Simulation summary

compound; symmetry; system; functional; remark; result
luzonite Ga3AlAs4; P-43m; Al and Ga on each other's sites, charge: 0; r²SCAN; -; site-exchange energy for two neighboring atoms -0.01 eV
IrFe2; Cmcm, orthorhombic; -; GGA-PBEsol; -; "majority-spin plasma energy 4.2 eV; majority-spin density of states at the Fermi level 0.46 per eV per atom; e–ph coupling parameter λ_maj of majority-spin electrons 0.37; majority-spin transport electron-phonon coupling constant 0.37; plasma frequency of the minority-spin carriers 3.0 eV; N(EF) for minority spin 0.62 per eV per atom"
Ir5PtS8; F-43m, cubic; -; r²SCAN; -; "average partial charge on platinum by Bader partitioning 0.14 e; average partial charge on iridium by Bader partitioning 0.53 e; average partial charge on sulfur by Bader partitioning -0.35 e"
Sn3Cd3Cu2Rb10Sb2; Cmcm, orthorhombic; -; r²SCAN; -; "crystallographic density Dx 4.02 g/cm3; formation energy ΔEcp relative to the most competing phases 32 meV/atom; atomisation energy per atom 1.99 eV atom⁻¹"
Pt4KGe4; I422, tetragonal; -; r²SCAN; -; "450 nm reflectance 49 %; 550 nm reflectance 53 %; 633 nm reflectance 46 %; 650 nm reflectance 45 %"
SnSrS3; Pnma, orthorhombic; Sn-site Mn, at the defect's most favorable μ limit; r2SCAN with HSE06 band edges; further charges may be stable; E_f(q = -1, EF = E_VBM) 1.51 eV
Ti4SiB; P4/mcc, tetragonal; -; r²SCAN; -; "400–700 nm absorption cross section per volume of a sphere in water in the small-particle limit 14 μm²/μm³; 700–1350 nm absorption cross section per volume of a sphere in water in the small-particle limit 6.4 μm²/μm³"
CaLaY2Co; P4/mmm; -; r²SCAN; -; "E_above_hull 74 meV/atom; atomisation energy per atom 3.77 eV atom⁻¹; crystallographic density Dx 4.33 g/cm3"
HgAgLi3; C2/c, monoclinic; -; r²SCAN; -; "ε′(633 nm) -14; imaginary part of the relative permittivity at 633 nm 8.6"
Ni4Ta5As4; I4/m, tetragonal; -; r²SCAN; -; product of resistivity and electron mean free path along the least favourable axis 26.9 ×10⁻¹⁶ Ω m²
Pd2As2O7; C2/m; -; r²SCAN; -; "single-crystal elastic constant C11 87.7 GPa; single-crystal elastic constant C12 48.2 GPa; single-crystal elastic constant C13 57.6 GPa; single-crystal elastic constant C22 217 GPa; single-crystal elastic constant C23 70.5 GPa; single-crystal elastic constant C33 84.3 GPa"
CoP4O12; P21, monoclinic; -; r2SCAN+U; -; calculated minimum direct band gap 0.65 eV
FeZnP2O7; P-1, triclinic; -; r2SCAN+U shifted to the HSE06 gap; -; "zero-frequency electronic refractive index 1.72; high-frequency dielectric constant ε∞ 2.96; refractive index n (λ = 589 nm) 1.74; birefringence in the long-wavelength limit 0.037; Δn at 589 nm 0.040; reciprocal dispersive power 61"
Ga2Ir3W; P4/mmm, tetragonal; -; r²SCAN; -; "Drude plasma energy ħΩ_p 5.64 eV; rms Fermi velocity ⟨v_F²⟩^(1/2) 7.00 ×10⁵ m/s; resistivity–mean free path product (ρλ) 11.8 ×10⁻¹⁶ Ω m²; ħω_p,min 5.31 eV; ωp,max 5.80 eV; best-axis ρλ 11.0 ×10⁻¹⁶ Ω m²"
double perovskite Ca2FeWO6; P21/c; -; HSE; -; "calculated minimum direct band gap 2.27 eV; calculated band gap with SOC 2.09 eV"
FeAs4; C2/m; -; r²SCAN; -; "average self-force constant of Fe 239 N/m; average self-force constant of As 184 N/m"